Computed values

compound  space group  theory  phonon contribution to the resistivity at room temperature along the best-conducting axis [μΩ·cm]
Ca3Ni6RuB2  R-3m, #166  DFT-r2SCAN  31.13